Computed values

r2SCAN meta-GGA gives AuGeAs (space group C2) a magnitude of e²qQ/h at the As site of 81.5 MHz and a highest nuclear quadrupole resonance frequency of arsenic of 41.3 MHz. r2SCAN+rVV10 predicts that Na3SbSe3 (space group P2_13, cubic) has a Pugh's ratio B/G of 1.80, a vl of 3.21 km s⁻¹, a transverse sound velocity of 1.81 km s⁻¹, an average sound velocity of 2.01 km s⁻¹, a ΘD of 204 K and a minimum lattice thermal conductivity κ_min of 0.44 W m⁻¹ K⁻¹. DFT (PBEsol) predicts that BiCuCo (space group F-43m, cubic) has a calculated VBM–CBM gap of 0.00 eV. HSE12 predicts that CsLi2Sb (space group R-3m) has a calculated smallest valence-to-conduction band gap at the same k-point of 1.333 eV and a harmonic mean of the directional hole effective masses of 0.322 m₀. r2SCAN+U gives pyrochlore V2Lu2O7 a vl of 6.78 km s⁻¹, a transverse sound velocity of 3.63 km s⁻¹, an average sound velocity of 4.05 km s⁻¹, a ΘD of 541 K and a minimum lattice thermal conductivity κ_min of 1.6 W m⁻¹ K⁻¹. DFT (PBEsol) predicts that neutral antisite Si on the Ni sublattice (Si(Ni)) (next to 12 Ni, 1 Si and 1 Y) in Ni11YSi (space group C2/m, monoclinic) (26 atoms per supercell) has a mean density of states in a window of roughly ±0.4 eV centred on EF of 1.275 states/eV per atom and a largest local spin magnetic moment μ_spin of 0.000 μ_B. r2SCAN+U predicts that MnCrTiP3O12 (space group R3c, rhombohedral) (evaluated at temperature T = 600 K) has a lattice thermal conductivity along the a axis of 2.1 W m⁻¹ K⁻¹, a lattice thermal conductivity along the b axis of 2.1 W m⁻¹ K⁻¹ and a κ_lat (c axis) of 1.9 W m⁻¹ K⁻¹. optB88-vdW gives PbSrTe2 (space group P4/mmm, tetragonal) a B0 of 39 GPa. r2SCAN meta-GGA gives GaIrO4 (space group Cmmm) an atomic volume of 10.4 A^3/atom. r2SCAN+rVV10 with HSE06 band edges gives Ga vacancy in AgCuGa2Te2Se2 (space group C2) (site 2b at 0 0.27 0.5, in the growth that favours it most) (remark: further charges may be stable) a formation energy at the VBM for charge state -2 of 2.82 eV and a formation energy at the VBM for charge state -3 of 3.52 eV. r2SCAN with HSE06 band edges predicts that a substitutional N impurity at the S site (N(S)) in HfS2 (space group Fd-3m, cubic) (at the defect's most favorable μ limit) has a defect formation energy at mid-gap of 1.40 eV. HSE06 hybrid DFT gives a B–Ca defect pair (B(Al)–Ca(Al)) in wurtzite AlN (space group P6_3mc, hexagonal) an Eb for p-type limit, EF = Ev (> 0 is attractive) of 0.38 eV, an Eb for EF = Ev + Eg/2 (> 0 is attractive) of 0.37 eV, an Eb for n-type limit, EF = Ec (> 0 is attractive) of 0.37 eV and an Eb for neutral defects (> 0 is attractive) of 0.90 eV. r2SCAN meta-GGA predicts that the (111) surface of ZrBr3 (space group Fddd) has a r²SCAN ΔE_ads(H) of -0.17 eV. r2SCAN meta-GGA gives ZnRhYSi (space group Cmcm, orthorhombic) a net magnetization of 0.00 μ_B/atom. HSE06 hybrid DFT gives Ag3InI6O18 (space group P-1, triclinic) a calculated min. direct gap of 3.70 eV, a calculated electronic band gap Eg with SOC included of 3.60 eV and a calculated minimum direct band gap with spin-orbit coupling of 3.60 eV. DFT (PBEsol) gives Ir2FeCr (space group P2/m, monoclinic) (2:2 superlattice) an enthalpy of formation of -0.17 eV per atom. r2SCAN+rVV10 gives ThIn3Cl7 (space group Cm, monoclinic) a chlorine 3p occupation number per atom of 5.4 and a band center ε_3p − E_VBM of occupied Cl states of -2.89 eV. r2SCAN meta-GGA gives Cr3Mo2B4 (space group P2_1/c, monoclinic) a PDOS(EF) of molybdenum 4d orbitals per eV per atom of Mo of 0.71, a PDOS(EF) of chromium 3d orbitals per eV per atom of Cr of 1.13 and a PDOS(EF) of boron 2p orbitals per eV per atom of B of 0.071. r2SCAN+rVV10 predicts that ZnBe3Te4 (space group P-43m) has a B0 of 59 GPa. r2SCAN meta-GGA gives the CoMn4Ti5(110) surface (space group P4/mmm, tetragonal) (4.2 Å thick film) (remark: doubtful) a surface energy of 1.97 J/m2. r2SCAN meta-GGA gives Sn2PbMgTe4 (space group Imma, orthorhombic) (Imma ordering, 62% unlike pairs) an atomic volume of 31.7 A^3/atom. HSE06 hybrid DFT gives Zn3BaF9 (space group P6/mmm, hexagonal) a calculated single-spin-channel band gap of 6.29 eV. HSE06 hybrid DFT gives W2RuNi (space group Pmm2) (-1% uniaxial strain along [001]) a calculated VBM–CBM gap of 0.00 eV. r2SCAN meta-GGA gives a substitutionally disordered alloy of Sn0.738Zr0.262O2 (space group P4_2/mnm, tetragonal) an enthalpy of formation of -2.33 eV per atom.